When trigonal ZrTiSe2Te2 [#156] is calculated with HSE06+D3(BJ), the volume of the unit cell is 144.7 Å³, the number of formula units Z is 1 and the volume per atom is 24.11 Å³.